First-principles data

GeTeO$_4$ (P2$_1$/m) was studied in r²SCAN+D4, where its volume of the unit cell (12 atoms) equals 172.9 Å³. AlCrLu$_2$O$_6$ (P4/mmm) was studied in PBEsol (remark: not the ground state), where its volume of the unit cell equals 101.7 Å³, its number of formula units Z equals 1 and its volume per atom equals 10.17 Å³. Within r²SCAN+U, NbFeLi$_3$O$_5$ (C2/c) is found to have a volume of the unit cell of 371.6 Å³ and a number of formula units Z of 4. Within r²SCAN, Y2O2S (P63/mmc) is found to have a volume of the unit cell of 165.2 Å³, a number of formula units Z of 2 and a volume per atom of 16.52 Å³. Cu4BrCl3 (P-43m) was studied in GFN1-xTB (tight binding), where its volume of the unit cell equals 173.5 Å³ and its number of formula units Z equals 1. Within r²SCAN, AlMn$_2$Ge$_2$ (P6$_3$/mmc) is found to have a volume of the unit cell (10 atoms) of 154.4 Å³. Within PBEsol, Ag$_3$Zn (P6$_3$/mmc) is found to have a volume of the unit cell of 127.6 Å³ and a number of atoms in the cell of 8. LuCoSi (P4/nmm) was studied in HSE06, where its volume of the unit cell (Z = 2) equals 98.46 Å³ and its volume per atom equals 16.41 Å³. Within HSEsol, corundum-type V$_2$O$_3$ is found to have a volume of the unit cell (hexagonal axes) of 294.0 Å³ and a number of formula units Z of 6. Ba5YbIn4F24 (P4/m) was studied in r²SCAN, where its volume of the unit cell (34 atoms) equals 495.7 Å³. zinc-blende PbTe (F-43m) was studied in PBE, where its volume of the unit cell (8 atoms) equals 392.2 Å³. LaGa2Si2 (P-3m1) was studied in r²SCAN, where its volume of the unit cell equals 109.0 Å³ and its number of atoms in the cell equals 5.